DFT results

CsTeSe3 (P21/c) by PBEsol -> volume of the unit cell (20 atoms) 647.8 Å³
zirconium molybdenum nitride ZrMoN2 (R-3m) by PET-OMat-S (machine-learned potential) -> volume of the unit cell (hexagonal axes, Z = 3) 132.2 Å³
SnGe2Se6 (C2/c) by PET-MAD-S 1.6+D3(BJ) (machine-learned potential) -> volume of the unit cell (Z = 4) 1006 Å³
BaBi2ZrO6 (R-3) by LDA -> volume of the unit cell (hexagonal axes) 498.7 Å³, number of formula units Z 3
anti-Ruddlesden-Popper Ca4Sb2O (I4/mmm) by CHGNet 0.3.0 (machine-learned potential) -> volume of the unit cell 359.0 Å³, number of atoms in the cell 14
La-Cu-Zn compound La2CuZn (R3m) by vdW-DF -> volume of the unit cell (hexagonal axes) 330.5 Å³, number of atoms in the cell 12
manganese palladium phosphide MnPd5P (P4/mmm) by PBEsol -> volume of the unit cell 101.4 Å³, number of atoms in the cell 7, volume per atom 14.49 Å³
MgAlSiN3 (Cc) by r2SCAN -> volume of the unit cell 252.2 Å³, number of atoms in the cell 24
cadmium mercury zinc telluride CdHgZn2Te4 (Pm) by PBEsol -> volume of the unit cell 248.7 Å³, number of formula units Z 1, volume per atom 31.09 Å³
FeScAlCrTe6 (P21/c) by r²SCAN+rVV10 -> volume of the unit cell 1204 Å³, number of atoms in the cell 40
InSbF6 (C2/m) by PBEsol -> volume of the unit cell 293.5 Å³, number of atoms in the cell 16
full-Heusler MnFe2Si by HSE06 (remark: doubtful) -> volume of the unit cell 198.4 Å³, number of formula units Z 4